Calculated properties

According to PET-MAD-S 1.6+D3(BJ) (machine-learned potential), zinc-blende GaN [F-43m] has a unit cell volume of 90.17 Å³ and a number of formula units Z of 4.
According to r2SCAN+rVV10, Y3O3ICl2 [C2/m] has a unit cell volume of 747.0 Å³ and a number of atoms in the cell of 36.
According to PBEsol+D3(BJ), SiSe2 [C222_1, orthorhombic] (remark: doubtful: it relaxed to a cell whose proportions differ from the given one's by over 8%) has a unit cell volume (Z = 8) of 637.6 Å³ and a volume per atom of 26.57 Å³.
At the BLYP level, IrNi3GeSi3 [Pm] shows a unit cell volume of 113.3 Å³ and a number of formula units Z of 1.
At the PET-OMAD-S (machine-learned potential) level, TaRh [P4/nmm] shows a unit cell volume of 63.15 Å³ and a number of atoms in the cell of 4.
At the DFT-PBEsol level, the indium aluminum nitride In3AlN4 [Pm, monoclinic] shows a unit cell volume of 112.8 Å³ and a number of formula units Z of 1.
At the r2SCAN+rVV10 level, MgIn4As4Te [C2/m, monoclinic] shows a unit cell volume of 1158 Å³ and a number of atoms in the cell of 40.
At the DFT (r2SCAN) level, MgSbS2Cl [C2/m] shows a unit cell volume (Z = 4) of 457.9 Å³.
At the DFT-PBEsol level, beta-cristobalite SiO2 [I-42d] shows a unit cell volume of 181.9 Å³ and a number of atoms in the cell of 12.
According to PET-OMat-S (machine-learned potential), the Ti-Nb-Ru-Al compound TiNbRu4Al2 [P4/mmm, tetragonal] has a unit cell volume (Z = 1) of 115.9 Å³ and a volume per atom of 14.49 Å³.
According to BEEF-vdW, the V-Nb compound V6Nb [R-3, rhombohedral] has a unit cell volume (hexagonal axes, Z = 3) of 297.9 Å³.
At the DFT (r2SCAN) level, the zirconium niobium nitride ZrNb2N [P4/nmm, tetragonal] shows a unit cell volume of 123.1 Å³ and a number of formula units Z of 2.